Simulation summary

When ScNi3B2 (P6/mmm) is calculated with PBEsol+DMFT, the largest lasting moment of a d shell in the paramagnet is 0.064 μB, the largest instantaneous moment of a d shell is 1.053 μB and the mass enhancement of the quasiparticles is 1.175. When MgNi$_{2}$O$_{3}$ (Cmmm, #65) is calculated with PBEsol+DMFT, the largest lasting moment of a d shell in the paramagnet is 1.789 μB and the largest instantaneous moment of a d shell is 1.850 μB. We ran PBEsol+DMFT on Co$_\text{Si}$ (next to 2 Si and 6 Zr) in ZrSi$_{2}$ (C2/c, #15) (1 of 20 replaced) and found that its largest lasting moment of a d shell in the paramagnet is 0.948 μB and its largest instantaneous moment of a d shell is 1.574 μB. When Cu2CrSiSe4 (I-42m) is calculated with PBEsol+DMFT, the largest lasting moment of a d shell in the paramagnet is 4.419 μB and the largest instantaneous moment of a d shell is 4.489 μB.